zincite (ZnO), As replacing Zn by DD-RSH-CAM -> (3+/+) CTL above the VBM 3.11 eV, (3+/+) CTL below the CBM 0.81 eV
Ag4SbS4 in Cmcm, #63 by r²SCAN -> DOS(E_F) (with SOC) 0.17 per eV per atom